ZrScSb2 (space group I41/amd, no. 141) was studied in r2SCAN+rVV10, where its volume equals 24.8 Å³ per atom.